Simulation summary

formula	space group	system	method	remark	result
tetragonal MnCuAs	-	-	DFT (r2SCAN)	-	Mn-3d N(E<sub>F</sub>) per eV per Mn atom 0.20; Cu-3d N(E<sub>F</sub>) per eV per Cu atom 0.027; As-4s N(E<sub>F</sub>) per eV per As atom 0.007; As-4p N(E<sub>F</sub>) per eV per As atom 0.080
Pd<sub>6</sub>Ga<sub>2</sub>As	P-62m, No. 189	-	DFT (r2SCAN)	-	ε<sub>2</sub> at 0.5 eV excluding the intraband (Drude) term 53; ε<sub>2</sub> at 0.75 eV excluding the intraband (Drude) term 32; ε<sub>2</sub> at 1 eV excluding the intraband (Drude) term 19; ε<sub>2</sub> at 1.25 eV excluding the intraband (Drude) term 15; ε<sub>2</sub> at 1.5 eV excluding the intraband (Drude) term 17; ε<sub>2</sub> at 2 eV excluding the intraband (Drude) term 29
Sr<sub>3</sub>Rh<sub>4</sub>Ga<sub>2</sub>	C2/m, No. 12	-	DFT (r2SCAN)	-	real part of the relative permittivity at 633 nm -0.62; Im(ε) at 633 nm 14
YRu<sub>2</sub>Ga<sub>2</sub>B	P4/mmm, No. 123	-	DFT (r2SCAN)	-	cell volume per atom 15.6 Å³/atom
HfNbN	Pmn2<sub>1</sub>, No. 31	-	SOGGA	-	calculated band gap 0.00 eV
C<sub>16</sub>H<sub>14</sub>CuN<sub>8</sub>	P2<sub>1</sub>/c, No. 14	-	r2SCAN+rVV10	-	energy separation to the next valence band of the same spin 0.00 eV; energy separation between the spin-up and spin-down valence-band maxima 0.15 eV
GaCl<sub>2</sub>I	C2/m, No. 12	-	HSE06+D3	-	lowest zone-center optical phonon frequency (negative if imaginary) 27.96 cm⁻¹
MgAu2ThS4	C2/c	-	hybrid DFT (HSE06)	-	calculated band gap 3.04 eV
TaNbGaC	P-3m1	-	DFT (r2SCAN)	-	density of states at the Fermi level with spin-orbit coupling 0.41 per eV per atom
Co<sub>2</sub>Si(100) on YCuO<sub>2</sub>(10-10)	-	-	r2SCAN+rVV10 with HSE06 band edges	this method failed a lab check: a barrier's change between two metals on one substrate	n-SBH 2.14 eV; p-SBH 1.79 eV
Am8Sb3O8	C2/m	-	DFT (r2SCAN)	-	magnetization M 2.55 μB per atom
a-HfSiO<sub>4</sub> covered by BaPt	-	-	DFT (r2SCAN)	a learned potential made the glass; this method failed a lab check: effective work function on HfO₂	effective metal work function 3.79 eV
Sr7CaMn2Fe6O24	Amm2	-	hybrid DFT (HSE06)	-	calculated E<sub>g</sub> (one spin channel) 1.83 eV
gillespite I (BaFeSi<sub>4</sub>O<sub>10</sub>)	-	-	B3LYP	-	calculated smallest valence-to-conduction band separation at the same k-point 4.59 eV
MgMnF<sub>4</sub>	P2<sub>1</sub>/c, No. 14	-	r2SCAN+U and HSE06	-	highest polar longitudinal optical phonon frequency 586 cm⁻¹
Co5RhPt2	I4mm	-	DFT (r2SCAN)	-	fractional change in magnetic moment per fractional change in volume 0.42; hydrostatic bulk modulus 222 GPa
cubic ZnS	-	pair made of a Zn vacancy and an Ag-on-Zn substitution	DFT (r2SCAN)	Ag_Zn–v_Zn can rearrange into a lower defect	pair binding energy (Ag<sub>Zn</sub><sup>-</sup> + V<sub>Zn</sub><sup>0</sup> ⇌ (Ag<sub>Zn</sub>-V<sub>Zn</sub>)<sup>-</sup>, energy cost of separating the pair) 0.48 eV; pair binding energy (Ag<sub>Zn</sub><sup>-</sup> + V<sub>Zn</sub><sup>-</sup> ⇌ (Ag<sub>Zn</sub>-V<sub>Zn</sub>)<sup>2-</sup>, energy cost of separating the pair) 0.03 eV; pair binding energy (Ag<sub>Zn</sub><sup>-</sup> + V<sub>Zn</sub><sup>2-</sup> ⇌ (Ag<sub>Zn</sub>-V<sub>Zn</sub>)<sup>3-</sup>, energy cost of separating the pair) -0.89 eV
IrGe	R-3m	-	optB88-vdW	-	density of electronic states g(E) within roughly 0.2 eV on either side of the Fermi level 0.488 states/eV per atom; average Fermi velocity 6.388 10⁵ m/s
Sr<sub>2</sub>AgZn<sub>4</sub>In<sub>3</sub>	P-4m2, No. 115	-	DFT (r2SCAN)	-	density of states at the Fermi energy 0.48 per eV per atom
Y2Ir2Cu	Immm	-	DFT (r2SCAN)	-	density of states at the Fermi level with spin-orbit coupling 0.61 per eV per atom; spin-orbit-corrected cohesive energy E<sub>coh</sub> 5.67 eV atom⁻¹
In2SSeTe	-	neutral In vacancy (5-fold site) in a sheet, 35-atom cell, from the pure elements	r2SCAN+rVV10+SOC	doubtful: it includes the strain energy of another functional's geometry	E<sub>form</sub> 1.44 eV
Nb<sub>3</sub>WIr<sub>4</sub>	Pmmm, No. 47	neutral Ir vacancy, iridium-rich environment, lattice site 1f at (x, y, z) = (0.5, 0.5, 0)	DFT (r2SCAN)	-	E<sub>form</sub> 3.16 eV
LuNi<sub>2</sub>O<sub>4</sub>	Fd-3m, No. 227	-	DFT (r2SCAN)	-	Curie temp. 214 K; molecular-field ordering temperature 264 K; Θ<sub>CW</sub> 264 K; bandwidth of the spin-wave dispersion 131 meV
Sr<sub>2</sub>Al<sub>2</sub>SiO<sub>7</sub>	P2<sub>1</sub>, No. 4	-	DFT (r2SCAN)	-	elastic stiffness constant C<sub>44</sub> 72.8 GPa; elastic stiffness constant C<sub>55</sub> 47.7 GPa; elastic stiffness constant C<sub>66</sub> 46.7 GPa; elastic stiffness constant C<sub>15</sub> -0.5 GPa; elastic stiffness constant C<sub>25</sub> -1.7 GPa; elastic stiffness constant C<sub>35</sub> 1.5 GPa
LiTlTc<sub>2</sub>O<sub>8</sub>	C2/m, No. 12	-	DFT (r2SCAN)	-	electron m* (∥ b) 1.8 m_e; electron effective mass along a direction 22° from [10−1] 1.8 m_e; electron effective mass along a direction 15° from [101] 2.0 m_e
Ag2MgSiTe4	I-42m	Al on Mg's site	r2SCAN+rVV10 with HSE06 band edges	-	E(+/0) - E<sub>VBM</sub> 1.21 eV; E<sub>CBM</sub> - E(+/0) 0.21 eV
β-NaFeO2-type MgSnN<sub>2</sub>	-	-	hybrid DFT (HSE06)	-	BTE-calculated a-axis lattice thermal conductivity κ<sub>L</sub> at T = 300 K at the HSE06 level 46.19 W/m-K; κ<sub>lat</sub> along the b axis at 300 K from the phonon Boltzmann equation in HSE06 44.91 W/m-K; κ<sub>L</sub> along c at 300 K (HSE06, phonon BTE) 48.94 W/m-K; phonon mean free path at 50% cumulative lattice thermal conductivity at 300 K (BTE, HSE06) 409.5 nm; isotropic average of κ<sub>l</sub> at 300 K in the absence of isotopic disorder (HSE06 Boltzmann transport calculation) 51.37 W/m-K; four-phonon scattering rate normalized to the total rate for heat-carrying phonons at 300 K (BTE at the HSE06 level) 2.5 %
Hf<sub>8</sub>CN<sub>4</sub>	R-3m, No. 166	-	DFT (r2SCAN)	-	density of states at the Fermi level with spin-orbit coupling 0.43 per eV per atom; spin-orbit-corrected cohesive energy E<sub>coh</sub> 7.13 eV atom⁻¹
Al<sub>2</sub>SbP	I-42d, No. 122	-	derived from AMSET without the carriers' screening of phonons (r2SCAN's bands fitted to HSE06's, with spin-orbit coupling), and from the phonons' Boltzmann equation (r2SCAN+rVV10)	-	peak p-type ZT at 600 K with the lattice thermal conductivity scaled from 300 K 0.11
HfSn(BO<sub>3</sub>)<sub>2</sub>	R-3, No. 148	-	hybrid DFT (HSE06)	-	calculated band gap 4.84 eV
UCoP<sub>2</sub>	P4/nmm, No. 129	-	DFT (r2SCAN)	-	colour parameter L* 76; CIELAB red-green coordinate a* 0.00; b* value 3; colour coordinate C* (CIELAB) 3
CsUTe<sub>2</sub>Cl	P2<sub>1</sub>/m, No. 11	-	r2SCAN+rVV10	-	distance to the convex hull 76 meV/atom; cohesive energy E<sub>c</sub> 4.11 eV atom⁻¹; density ρ 5.58 g/cm³